{"compound": "hexagonal NiS2", "space_group": "#186", "method": "r2SCAN-L", "density of states within about 0.2 eV of the Fermi level [states/eV per atom]": 0.329}
{"compound": "WPt2SSe5", "space_group": "P3m1", "method": "LDA", "density of states within about 0.2 eV of the Fermi level [states/eV per atom]": 0.147}
{"compound": "tetragonal CdZnHfSc", "space_group": "#99", "method": "r2SCAN", "density of states within about 0.2 eV of the Fermi level [states/eV per atom]": 0.714, "mean Fermi velocity [10⁵ m/s]": 2.845, "Drude plasma energy (mean over directions) [eV]": 3.192, "Drude plasma energy (in the basal plane) [eV]": 3.227, "Drude plasma energy (along c) [eV]": 3.120, "resistivity times mean free path, ρλ (mean over directions) [10⁻¹⁶ Ω m²]": 17.82}
{"compound": "orthorhombic CrTi2", "space_group": "#63", "system": "-1.5% biaxial strain parallel to (001), zero out-of-plane strain", "method": "LAK", "density of states within about 0.2 eV of the Fermi level [states/eV per atom]": 1.210}
{"compound": "tetragonal Pt2RhSc", "space_group": "#123", "system": "[100] axis strained uniaxially by -1%", "method": "HSE06", "density of states within about 0.2 eV of the Fermi level [states/eV per atom]": 0.593, "mean Fermi velocity [10⁵ m/s]": 5.688, "energy relative to the unstrained cell [meV/atom]": 1.124, "uniaxial stress, positive in tension [GPa]": -2.279}
{"compound": "cubic MnCrW2", "space_group": "#225", "method": "SCAN+rVV10", "density of states within about 0.2 eV of the Fermi level [states/eV per atom]": 0.680, "mean Fermi velocity [10⁵ m/s]": 3.884}
{"compound": "orthorhombic Pt2YCa", "space_group": "#38", "method": "r2SCAN+rVV10", "density of states within about 0.2 eV of the Fermi level [states/eV per atom]": 0.414, "mean Fermi velocity [10⁵ m/s]": 5.457}
{"compound": "Y2N", "space_group": "R-3m", "method": "r2SCAN+D3(BJ)", "density of states within about 0.2 eV of the Fermi level [states/eV per atom]": 0.885}